1. Eu3Mn2AmO8 in #38: r2SCAN+U E_f -2.89 eV/atom
2. ZnCdSn2P3Sb in #1: r²SCAN effective mass of electrons 0.06 m0
3. TiPt8 in contact with SiGe (110): r²SCAN interfacial energy per unit area (γ_int) -1.71 J/m2
4. Y3Al4 in #71: r²SCAN interband ε2 at 3 eV 12, interband ε2 at 5 eV 7.7